Computed values

Q: What does r2SCAN give for Rh4Ca3P4 (space group Immm)?
A: The energy above the hull (EAH) is 9 meV per atom, the atomization energy per atom is 4.91 eV per atom, the density of states at the Fermi energy is 0.39 per eV per atom, the Sommerfeld parameter γ from the bare DOS at EF is 10.1 mJ/(mol K²) and the mass density is 5.71 g/cc.

Task: estimate the r2SCAN result for Zn3Au6Ca2 (space group R-3c).
Answer: energy above the hull (EAH) 0.0 meV per atom, atomization energy per atom 3.21 eV per atom, density of states at the Fermi energy 0.32 per eV per atom, Sommerfeld parameter γ from the bare DOS at EF 8.2 mJ/(mol K²), mass density 11.25 g/cc and ΔEf with SOC -0.577 eV per atom